First-principles data

With r2SCAN, we obtain for CuBa₂O₃ [Immm] a formation enthalpy of -2.19 eV atom⁻¹.

With r2SCAN, we obtain for YBO₂Se [Cmc2₁] a Δa/a (%) per 1% ΔV/V of 0.28, a relative change in lattice constant b (%) for a volume expansion of 1% of 0.56 and a percent change in lattice parameter c per 1% change in volume of 0.15.